DFT results

Crystal & Space group & System & Functional & Result \\
\hline
Ba2V2O7 & P-1 & - & r²SCAN & bulk over shear modulus 2.21; longitudinal sound speed 4.10 km/s; transverse sound speed 2.18 km/s; mean sound speed 2.43 km/s; Debye temperature 285 K; minimum lattice thermal conductivity 0.73 W/(m K) \\
Pd3In & Pm-3m & +0.8% axial strain in the [111] direction & PBEsol+DMFT & largest lasting moment of a d shell in the paramagnet 0.029 μB; largest instantaneous moment of a d shell 0.672 μB; mass enhancement of the quasiparticles 1.053 \\